Simulation summary

r2SCAN gives AgPt(SO4)2 (space group C2/m) a Néel point of 10 K, a T_MF of 24 K, a Curie–Weiss temperature of -39 K, a bandwidth of the spin-wave dispersion of 16 meV, a maximum magnon velocity of 10 km s⁻¹ and a slowest magnon speed of 1.4 km s⁻¹.

r2SCAN gives BaRu(BO3)2 (space group R-3c) a Néel point of 44 K, a T_MF of 67 K, a Curie–Weiss temperature of 59 K, a bandwidth of the spin-wave dispersion of 25 meV, a maximum magnon velocity of 2.3 km s⁻¹ and a slowest magnon speed of 0.88 km s⁻¹.

r²SCAN+U gives AcFeO6Pt (space group P312, trigonal) a Néel point of 25 K, a T_MF of 35 K, a Curie–Weiss temperature of 26 K, a bandwidth of the spin-wave dispersion of 8.6 meV, a maximum magnon velocity of 1.2 km s⁻¹ and a slowest magnon speed of 0.66 km s⁻¹.

r²SCAN+U predicts that CuMoO3F2 (space group P21/m) has a Néel point of 6.8 K, a T_MF of 9.1 K, a Curie–Weiss temperature of 0.43 K, a bandwidth of the spin-wave dispersion of 7.1 meV, a maximum magnon velocity of 2.2 km s⁻¹ and a slowest magnon speed of 0.64 km s⁻¹.

r²SCAN+U predicts that BiCuIrO6 (space group Pc, monoclinic) has a Néel point of 71 K, a T_MF of 124 K, a Curie–Weiss temperature of -81 K, a bandwidth of the spin-wave dispersion of 73 meV, a maximum magnon velocity of 14 km s⁻¹ and a slowest magnon speed of 5.5 km s⁻¹.